Simulation summary

formula & symmetry & theory & result \\
\hline
orthorhombic barium zinc oxysulfide & Cmcm, #63 & HSE & unit-cell volume (16 atoms) 313.4 Å³ \\
antiperovskite Sc3InN & - & GGA-PBEsol & unit-cell volume (Z = 1) 86.34 Å³ \\
orthorhombic Mg2InCuAl3Ge2 & Amm2, #38 & PBEsol+D3(BJ) & unit-cell volume (18 atoms) 308.1 Å³ \\
cubic Mn3Fe2SiC & Fd-3m, #227 & r²SCAN & unit-cell volume (Z = 16) 1258 Å³ \\
trigonal FeCo3Pd2 & P3m1, #156 & GGA-PBEsol & unit-cell volume 72.92 Å³; number of atoms in the cell 6 \\
cubic ScZn3Ag4 & Im-3m, #229 & PET-OMat-S (machine-learned potential) & unit-cell volume 278.6 Å³; number of formula units Z 2 \\
monoclinic Ba2Ca2Ag4AsP3 & Cm, #8 & PET-MAD-S 1.6 (machine-learned potential) & unit-cell volume 569.8 Å³; number of formula units Z 2 \\
tetragonal Ba2HfGeO6 & P4/mmm, #123 & r²SCAN & unit-cell volume 131.4 Å³; number of formula units Z 1 \\